DFT results

[DFT-HSE06] Mg2NCl in R-3m: calculated least direct gap = 3.65 eV, calculated band gap with spin-orbit coupling = 3.64 eV
[r²SCAN+rVV10] GaIrSe3 in P21/m: mean Bader charge (Ga) = 0.98 e, mean Bader charge (Ir) = 0.29 e, mean Bader charge (Se) = -0.43 e
[DFT-r2SCAN] YPt2Sn2 in P4/nmm: field gradient Vzz (Y) = 2.19 ×10²¹ V/m², field gradient's asymmetry (Y) = 0.00
[DFT-r2SCAN] Ni3P2 in C2/m, No. 12: unscreened plasma energy of free electrons = 4.62 eV, least unscreened plasma energy over polarisations = 3.86 eV, lowest plasmon = 8.37 eV, plasmonic quality −ε1/ε2 at 633 nm = 0.13, sunlight absorbed by an opaque piece = 43 %, daylight through a 10 nm film = 33 %
[r²SCAN+rVV10] MgCd4Te5(100) slab in I-4m2, No. 119, MgCd4Te5 termination above MgCd4Te5: surface energy = 0.39 J/m²
[r²SCAN+rVV10] C12H10O2S2 in P21/c: field gradient Vzz (O) = -17.4 ×10²¹ V/m², field gradient's asymmetry (O) = 0.19, quadrupole coupling size (O) = 10.8 MHz, highest NQR line (O) = 3.21 MHz, field gradient Vzz (S) = 15.3 ×10²¹ V/m², field gradient's asymmetry (S) = 0.34
[DFT-r2SCAN] OsSb2O6(100) slab in C2/c, No. 15: surface ionization energy = 5.07 eV
[DFT-r2SCAN] Y3CuSiSe7 in P6_3, No. 173: largest Pockels coefficient = 0.95 pm/V, largest n3r = 21.8 pm/V, largest n3r over the permittivity along the field = 1.25 pm/V
[DFT-r2SCAN] Cu6ZnAl2 in C2/c: nearest neighbours (Cu–Cu) = 2.48 Å, nearest neighbours (Cu–Zn) = 2.49 Å, nearest neighbours (Cu–Al) = 2.51 Å
[DFT-r2SCAN] ZnSc6Se3S2 in C2/m: field gradient Vzz (Zn) = 0.39 ×10²¹ V/m², field gradient's asymmetry (Zn) = 0.23, quadrupole coupling size (Zn) = 1.16 MHz, highest NQR line (Zn) = 0.344 MHz, field gradient Vzz (S) = -0.08 ×10²¹ V/m², field gradient's asymmetry (S) = 0.61
[DFT-HSE06] LiNiH3 in Pm-3m, No. 221: lowest optical phonon at the zone centre (negative if imaginary) = 223.9 cm⁻¹
[DFT-r2SCAN] W3Mn3B4 in Amm2, No. 38: volume = 10.3 Å³ per atom
[DFT-HSE06] YNi3AuB in P-31m, No. 162, Ga(B), 1-in-6 replacement: density of states within about 0.4 eV of the Fermi level = 0.337 states/eV per atom
[DFT (LDA)] Sc4FeGa(010) slab in C2/c, No. 15, thickness t = 11.5 Å: density of states within about 0.2 eV of the Fermi level = 1.006 states/eV per atom
[r²SCAN with HSE06 band edges] SrTiO3 in Imma, No. 74, F(O), Wyckoff site 8g, x = 0.25, y = 0.51, z = 0.25 (remark: By its imaginary polar vibration the perfect crystal would distort at 0 K, and these numbers are for the undistorted form): transition level above valence band (+1/0) = 3.38 eV, transition level below conduction band (+1/0) = 0.00 eV
[PET-OMat-S (machine-learned potential)] InGa2Al2As5 in Cm: lowest optical phonon at the zone centre (negative if imaginary) = 50.80 cm⁻¹
[r²SCAN+rVV10] Cs2InAlF6 in Fm-3m, No. 225: density = 4.85 g/cm³, energy above competing phases = 35 meV/atom, cohesive energy = 4.53 eV/atom
[r²SCAN with HSE06 band edges] cubic Sc2O3, Al(Sc), Wyckoff position 8a (0, 0, 0): transition level above valence band (+1/0) = 0.67 eV, transition level below conduction band (+1/0) = 5.02 eV
[DFT-r2SCAN] BaW2N4 in Pmm2, No. 25, NSP calculation: volume = 14.6 Å³ per atom
[DFT-HSE06] SO3 in P2_1/c, No. 14, sulfur 2p3/2 core state: binding energy from the valence band top = 165.35 eV
[r²SCAN+U] Ni3Se4O10Cl2 in C2/m: vibrational free energy (50 K) = 61 meV/atom, vibrational free energy (100 K) = 59 meV/atom, vibrational free energy (200 K) = 47 meV/atom, vibrational free energy (298 K) = 27 meV/atom, vibrational free energy (600 K) = -72 meV/atom, vibrational free energy (1000 K) = -258 meV/atom
[r²SCAN+rVV10] CuPSe3 in C2/m: energy above hull = 0.0 meV/atom, cohesive energy = 3.29 eV/atom, density = 4.91 g/cm³
[rMS-RPBEl] HfTa2WSi2 in Fmm2, Al substituting for Si, 1 in 12: density of states within about 0.4 eV of the Fermi level = 0.596 states/eV per atom
[r²SCAN with spin–orbit coupling] RbSbSeS in P-1, No. 2: valence spin splitting = 0.00 meV, valence spin splitting coefficient α = 0.00 eV Å, conduction spin splitting = 0.00 meV, conduction spin splitting coefficient α = 0.00 eV Å